Formula & Space group & Method & Result \\
\hline
Na$_{2}$UTeO$_{7}$ & Ama2 & r²SCAN & unit cell volume 590.5 Å³; number of atoms in the cell 44 \\
BaSr2Zn & I4/mmm & PET-OMat-S (machine-learned potential) & unit cell volume (16 atoms) 710.3 Å³; volume per atom 44.39 Å³ \\